We ran WC on orthorhombic GaAlS₂Te (Imm2, orthorhombic) (remark: doubtful: it includes the strain energy of another functional's geometry) and found that its energy relative to the Pmm2 ordering is 0.014 meV per atom.